formula, symmetry, system, method, remark, result, experiment
orthorhombic V12WSn3, No. 47, -, r²SCAN, -, maximum spin moment within an atomic sphere 0.93 μB, -
TiPt8, -, "film, in (100) orientation,, approx. thickness 8 Å, Pd instead of the outermost Pt", LDA+SOC, -, mean density of states in a window of roughly ±0.2 eV centred on EF 1.097 states/eV per atom, -
genthelvite (Zn4Be3Si3O12S), -, -, r²SCAN, -, rms atomic displacement of zinc per Cartesian direction at 298 K 0.078 angstrom; rms atomic displacement of beryllium per Cartesian direction at 298 K 0.075 angstrom; rms atomic displacement of silicon per Cartesian direction at 298 K 0.063 angstrom; rms atomic displacement of oxygen per Cartesian direction at 298 K 0.078 angstrom; rms atomic displacement of sulfur per Cartesian direction at 298 K 0.078 angstrom, -
Ru (0001) (P63/mmc) on top of BaBr2 (001) (Pnma), -, -, r²SCAN+rVV10, this method failed a lab check: work of separation, interfacial work of separation 0.739 J/m², -
Ag2PbS3, P21/c, -, r²SCAN, -, heat of formation -0.13 eV atom⁻¹, -
Pb8CrZr7O24, Pm-3m, -, r²SCANh, with spin-orbit coupling, energy relative to the most stable decomposition products 136 meV atom⁻¹, -
hexagonal YNiSb, No. 194, -, r²SCAN, -, average atomic basin volume of yttrium from Bader analysis 16.0 Å³; average atomic basin volume of nickel from Bader analysis 18.0 Å³; average atomic basin volume of antimony from Bader analysis 29.2 Å³, -
tetragonal Fe5Pt4, No. 139, -, r²SCAN, -, abs(m_spin) on Fe (SOC) 3.19 μB; abs(m_spin) on Pt (SOC) 0.37 μB; net μ_spin (SOC) 16.88 μB per formula unit, -
monoclinic LaGaSe2, No. 5, -, r²SCAN+rVV10, -, energy above hull (E_hull) 51 meV atom⁻¹; energy of cohesion 4.76 eV atom⁻¹; density 6.18 g/cm^3, -
monoclinic TlSbP2Se6, No. 4, -, r²SCAN+rVV10, -, heat of formation -0.26 eV atom⁻¹, -
ZrFeIrAl, F-43m, at 600 K, r²SCAN, -, frequency below which phonons contribute 50% of κL in 100 nm grains 97 cm-1; frequency below which phonons contribute 90% of κL in 100 nm grains 249 cm-1, -
LiNbO3-type magnesium metatitanate, -, -, MS-B86bl, -, calculated energy gap 3.76 eV, MgTiO3 (R-3): band gap 3.7 eV (298 K)